DFT results

Task: estimate the r2SCAN result for SrNi2RhGa4 (space group R-3m, no. 166).
Answer: unit cell volume (hexagonal axes, 24 atoms) 411.1 Å³

Task: estimate the PET-MAD-S 1.6 (machine-learned potential) result for CaLa2Ga (space group P4mm, no. 99).
Answer: unit-cell volume (4 atoms) 127.5 Å³